Al4NP2As (space group P-4m2)
functional: PBEsol
volume of the conventional unit cell: 142.4 Å³
number of formula units Z: 1
volume per atom: 17.80 Å³

IrMn3 (space group P6_3/mmc)
functional: PBEsol
cell volume V (Z = 2): 90.75 Å³

Pt3AuY2 (space group P4mm)
functional: r2SCAN
unit-cell volume: 118.1 Å³
number of atoms in the cell: 6

NbAgLi2O4 (space group P-6m2)
functional: PET-MAD-S 1.6 (machine-learned potential)
unit cell volume (Z = 1): 104.0 Å³

SrSbAsO6 (space group P-31m)
functional: MACE-MPA-0 (machine-learned potential)
unit cell volume (18 atoms): 253.0 Å³

YbSi2 (space group P6/mmm)
functional: r2SCAN
volume of the unit cell (Z = 1): 54.81 Å³

Al3InO6 (space group P-1)
functional: r2SCAN
volume of the unit cell: 211.2 Å³
number of atoms in the cell: 20

Sc4SiS2 (space group Cmmm)
functional: r2SCAN
unit cell volume: 284.1 Å³
number of formula units Z: 2